fcc platinum (Pt) by PBEsol -> mean coefficient of linear thermal expansion at room temperature 8.271 ×10⁻⁶ K⁻¹, overall Grueneisen parameter (T = 300 K) 2.572, isobaric heat capacity at room temperature 25.79 J/(mol K), entropy at 298.15 K 40.69 J/(mol K) [experiment: linear thermal expansion coefficient 9 10⁻⁶/K (face-centered cubic), Grüneisen parameter 2.54 (fcc), heat capacity 26.1 J/(mol K) (fcc, 293 K), standard entropy 41.8 J/(mol K) (fcc, 298 K)]
Ag1 Cs2 Rb3 Sb2 (R-3m), element: Rb by PBEsol, harmonic -> ω_upper/ω_lower for the first phonon band gap (PBEsol, 1 if none) 1.28, E_ZPE from PBEsol phonons 11.8 meV/atom, phonon entropy at 298 K calculated with the PBEsol functional 465.6 J/(mol K), Rb-projected mean phonon frequency from PBEsol 60 cm-1, average force constant of the Rb atoms from DFT-PBEsol 21 N/m, Rb RMS thermal displacement per Cartesian direction at 0 K from PBEsol 0.0664 Å
La5Ru3Al2 (I213) by PBEsol, quasi-harmonic to first order, at constant pressure, with the electrons' part, if any -> molar heat capacity Cp at room temperature using the PBEsol functional 248 J/(mol K)
atokite (Pd3Sn) by PET-OMAD-S (machine-learned potential) -> lowest zone-center optical phonon frequency (negative if imaginary) 114.2 cm-1, mean coefficient of linear thermal expansion at room temperature 12.87 ×10⁻⁶ K⁻¹, overall Grueneisen parameter (T = 300 K) 2.469, isobaric heat capacity at room temperature 99.00 J/(mol K), entropy at 298.15 K 152.36 J/(mol K) [experiment: linear thermal expansion coefficient 12.8 10⁻⁶/K (293 K)]
Fe1 Li4 Ni3 O8 (P-1) by r2SCAN+U, harmonic -> high-to-low edge ratio of the lowest vibrational band gap in r2SCAN with a Hubbard U correction (1 if no gap exists) 1, phonon zero-point energy EZP from r2SCAN with a Hubbard U correction 69.2 meV/atom, vibrational contribution to the entropy at T = 298 K from r2SCAN with a Hubbard U correction 253 J/(mol K)
cobalt blue (CoAl2O4) by harmonic phonons (r2SCAN+U, with PBE+U's Born charges) -> high-to-low edge ratio of the lowest vibrational band gap in r2SCAN with a Hubbard U correction (1 if no gap exists) 1, phonon zero-point energy EZP from r2SCAN with a Hubbard U correction 83.9 meV/atom, vibrational contribution to the entropy at T = 298 K from r2SCAN with a Hubbard U correction 89.6 J/(mol K), vibrational heat capacity Cv at 298 K from r2SCAN+U harmonic phonons 118.3 J/(mol K) [experiment: standard entropy 99.6 J/(mol K) (cubic, 298 K), heat capacity 132.23 J/(mol K) (298 K)]
As4 Sn1 Ta5 (I41), element: Sn by a learned potential, harmonic, at constant volume, on a structure that the potential relaxed and DFT didn't -> MLIP harmonic CV(298 K) 234 J/(mol K)
Be1 Mg1 Pd2 (P4/mmm), element: Pd by a learned potential, harmonic, at constant volume, on a structure that the potential relaxed and DFT didn't -> MLIP harmonic CV(298 K) 88.8 J/(mol K)
CsCl-type ruthenium aluminide (RuAl), at 6 gigapascals by PET-OMAD-S (machine-learned potential) -> mean coefficient of linear thermal expansion at room temperature 7.490 ×10⁻⁶ K⁻¹, overall Grueneisen parameter (T = 300 K) 1.825, isobaric heat capacity at room temperature 44.38 J/(mol K), entropy at 298.15 K 48.96 J/(mol K)
Heusler ZrNi2In (Fm-3m) by PBEsol -> lowest zone-center optical phonon frequency (negative if imaginary) 106.6 cm-1, mean coefficient of linear thermal expansion at room temperature 11.83 ×10⁻⁶ K⁻¹, overall Grueneisen parameter (T = 300 K) 2.080, isobaric heat capacity at room temperature 99.76 J/(mol K), entropy at 298.15 K 146.64 J/(mol K)
hcp Mg (P63/mmc) by PBEsol -> mean coefficient of linear thermal expansion at room temperature 23.02 ×10⁻⁶ K⁻¹, overall Grueneisen parameter (T = 300 K) 1.491, isobaric heat capacity at room temperature 24.50 J/(mol K), entropy at 298.15 K 31.64 J/(mol K) [experiment: linear thermal expansion coefficient 24.8 10⁻⁶/K (standard conditions), Grüneisen parameter 1.51 (hexagonal, 298 K), heat capacity 24.89 J/(mol K) (hcp, 298.15 K), standard entropy 7.77 cal/(mol K) (298 K, heat capacity integration)]
Nb5 Sb4 (I4/m) by PET-MAD corrected by r2SCAN, by thermodynamic integration -> temperature of fusion (T_fus) 1800 K, ΔH_fus (DFT-corrected potential) 286.2 kJ/mol, ΔV/V on melting (DFT-corrected MLIP) 5.5 %
LiCa2IO6 (R-3) by a learned potential, harmonic, on a structure that the potential relaxed and DFT didn't -> ω_upper/ω_lower of the lowest phonon gap (MLIP, 1 if none) 1.03, MLIP zero-point energy E_ZPE 69.0 meV/atom, vibrational entropy at 298 K by a learned potential 201 J/(mol K)
cooperite (platinum(II) sulfide) (PtS) by PBEsol -> entropy at 298.15 K 56.18 J/(mol K) [experiment: standard entropy 13.16 cal/(mol K) (cooperite, 298.15 K)]
clausthalite (lead selenide) (PbSe) by PET-OMAD-S (machine-learned potential) -> mean coefficient of linear thermal expansion at room temperature 21.99 ×10⁻⁶ K⁻¹, overall Grueneisen parameter (T = 300 K) 2.191, isobaric heat capacity at room temperature 51.36 J/(mol K), entropy at 298.15 K 105.34 J/(mol K) [experiment: linear thermal expansion coefficient 20 10⁻⁶/K (293 K), Grüneisen parameter 1.65 (NaCl type), heat capacity 50.6 J/(mol K) (single crystal, 298.15 K, evaluated from fit to measured data), standard entropy 24.5 cal/(mol K) (NaCl type, 298 K)]
BaCd2As2 (C2/m) by PBEsol -> mean coefficient of linear thermal expansion at room temperature 13.97 ×10⁻⁶ K⁻¹, overall Grueneisen parameter (T = 300 K) 1.435, isobaric heat capacity at room temperature 123.50 J/(mol K), entropy at 298.15 K 215.90 J/(mol K)